DFT results

When AuPb2Sn2 (space group Ccc2) is calculated with PBEsol, the unit-cell volume (Z = 4) is 532.1 Å³. We ran r2SCAN+rVV10 on Nb2OTe2 (space group P2/m) and found that its unit-cell volume (80 atoms) is 1818 Å³.